Calculated properties

[DFT-r2SCAN] potassium molybdenum chloride K2MoCl6 (I4/mmm): calculated VBM–CBM gap = 0.2 eV
[r2SCAN+rVV10] ordered Sr0.5Ca0.5Ga3 (I-4m2): maximum directional plasma frequency ωp,max = 4.47 eV, range of the plasma energy ħω_p over all directions (highest minus lowest) = 3.33 eV
[Boltzmann equation in r2SCAN] Y2ZnN2S (R-3m), temperature: 300: κl,avg at T = 300 K (r²SCAN) = 18.7 W/m-K
[MACE-MPA-0 (machine-learned potential)] zinc-blende CdO, -1% (110) biaxial strain: minimum optical phonon frequency ω_min at the Γ point (imaginary modes negative) = 310.5 1/cm
[DFT-r2SCAN] Ti2O3F2 (Cmmm): formation enthalpy = -3.4 eV atom⁻¹
[r2SCAN+U] potassium mercury cobalt oxide K2HgCoO4 (C2): formation enthalpy = -1.1 eV atom⁻¹
[r2SCAN+rVV10] spinel ZnAl2Se4: hole effective mass in the heaviest direction = 0.55 m_e, VB1–VB2 splitting at the VBM = 0.62 eV, minimum interband spacing to the next-higher band over near-edge electron states = 0.00 eV, closest approach in energy of the top valence band to the next lower band around the VBM = 0.00 eV, average effective mass of the heavier carrier = 0.55 m_e
[DFT-PBEsol] GeSiC2 (R3m), +1.6% biaxial strain in the (0001) plane: bulk modulus B = 161 GPa
[DFT-PBEsol] CaMo2As2 (I4/mmm): calculated density = 6.498 g/cc, avg. NN distance rNN = 2.696 Å, unit-cell edge length a = 3.800 Å, c = 13.51 Å, mean distance d_avg of the 4 nearest atoms from the Mo site = 2.586 Å
[r2SCAN+rVV10] Sc2Cu (I4/mmm): calculated density = 4.35 g/cc, E_compound − E_competing phases = 63 meV per atom, E_coh per atom = 4.32 eV atom⁻¹, N(EF) = 0.56 per eV per atom
[DFT-PBE] WO3 (Pm-3m): calculated density = 6.87 g/cc, E_coh per atom = 6.57 eV atom⁻¹; vs experimental value: WO3 (P21/c): density 7.29 g/cm³ (298 K), cohesive energy 2439.8 kJ/mol (standard enthalpy of atomisation at 298 K)
[DFT-PBE] ordered W0.25Mo0.75N (P-6m2): near-Fermi-level density of states (DOS, window half-width ≈ 0.2 eV) = 0.359 states/eV per atom